At the DFT-r2SCAN level, RhAsSe in P2₁3 shows a unit cell volume (Z = 4) of 212.6 Å³. According to r²SCAN+U, OsFeSr₂O₆ in P4/m has a unit cell volume of 122.5 Å³ and a number of formula units Z of 1. At the r²SCAN+rVV10 level, MgScSbO5 in P21/c shows a unit cell volume of 343.7 Å³, a number of atoms in the cell of 32 and a volume per atom of 10.74 Å³. At the r²SCAN+rVV10 level, CuAuCs₄As₂ in C2/m shows a unit cell volume (Z = 2) of 550.4 Å³ and a volume per atom of 34.40 Å³. According to DFT-r2SCAN, Cu2Mo4O13 in P-1 has a unit cell volume of 529.3 Å³ and a number of formula units Z of 2. According to r²SCAN+rVV10, HgSO₄·H₂O in Pna2₁ has a unit cell volume of 375.5 Å³, a number of atoms in the cell of 36 and a volume per atom of 10.43 Å³. According to DFT-PBE, TiC in P6₃mc has a unit cell volume of 134.2 Å³ and a number of formula units Z of 6. According to DFT-r2SCAN, NiTbGe₃ in Cmmm has a unit cell volume of 357.8 Å³ and a number of formula units Z of 4. According to DFT-PBEsol, CuAuI2 in P-4m2 has a unit cell volume (Z = 1) of 116.6 Å³. According to PET-OMAD-S (machine-learned potential), Ru₂BaP₂ in I4/mmm has a unit cell volume (10 atoms) of 192.8 Å³. According to DFT-PBEsol, Mn2Ag2AsS6 in C2 has a unit cell volume of 391.3 Å³, a number of atoms in the cell of 22 and a volume per atom of 17.79 Å³. According to DFT (LDA), Al₂Co₂Ti in I4/mmm has a unit cell volume (10 atoms) of 125.4 Å³. At the DFT-r2SCAN level, AlWGe in C2/c shows a unit cell volume (Z = 4) of 179.9 Å³. According to PET-OMat-S (machine-learned potential), Ag₃Y₄Ca₂ in Amm2 has a unit cell volume (Z = 2) of 509.8 Å³. According to DFT-r2SCAN, Sn₂InY in I4/mmm has a unit cell volume of 203.4 Å³ and a number of formula units Z of 2. At the DFT-r2SCAN level, PdFe₇ in I4/mmm shows a unit cell volume of 196.6 Å³, a number of atoms in the cell of 16 and a volume per atom of 12.29 Å³.